DFT results

Task: estimate the r²SCAN with spin–orbit coupling result for Bi6GeTe10 (R-3m, #166) (remark: The undoped crystal's own electrons and holes change the coefficient by 10 μV/K or more up to 10¹⁹ per cm³ at 300 K, up to 10²⁰ at 600 K and up to 10²⁰ at 900 K, and the second set's often at heavier doping and lower temperature too. Those values, of which some even have their sign reversed, hang on the gap, and on giving electrons and holes the same relaxation time. r2SCAN usually makes a gap too narrow. HSE06 gives these bands a gap of 0.02 eV).
Answer: undoped conductivity over relaxation time (300 K) 0.50 ×10¹⁸ per Ω m s, undoped conductivity over relaxation time (600 K) 2.3 ×10¹⁸ per Ω m s and undoped conductivity over relaxation time (900 K) 4.9 ×10¹⁸ per Ω m s

Q: What does r²SCAN give for Cu4PtPd (F-43m, #216)?
A: The absorption of a small sphere in water (400 to 700 nm) is 15 μm²/μm³ and the absorption of a small sphere in water (700 to 1350 nm) is 5.1 μm²/μm³.

Q: What does r²SCAN give for Al2Ca2SiO7 (P21, #4) (at 300 kelvin)?
A: The cubic forces at classical thermal displacements percent of harmonic is 14, the four phonon percent of heat carrying phonons scattering is 19 and the tunnelling percent of conductivity is 37.

Q: What does r²SCAN+rVV10 give for CdMgTeSe (Cc, #9)?
A: The hole mass (at 14° from the normal to the bc plane) is 0.35 m_e, the hole mass (along b) is 1.2 m_e and the hole mass (at 14° from c) is 2.3 m_e.